[DFT (r2SCAN)] FePd6Au (111) (Fm-3m): surface energy = 1.43 J/m^2